| formula | space group | functional | result |
|---|---|---|---|
| BiBrCl4 | C2/c | r2SCAN+rVV10 | electron affinity of an isolated layer 4.81 eV; monolayer thickness t (top to bottom atomic plane) 6.31 Å; interlayer distance in the bulk crystal 9.69 Å; shortest interatomic distance between layers 3.50 Å |
| HgMn₃Cl₈ | R3̄m | r2SCAN+U+rVV10 | electron affinity of an isolated layer 4.81 eV; net magnetic moment of the monolayer 15 μB per formula unit; monolayer thickness t (top to bottom atomic plane) 2.85 Å; monolayer strain on release from the crystal -0.2 %; interlayer distance in the bulk crystal 5.81 Å; shortest interatomic distance between layers 3.63 Å |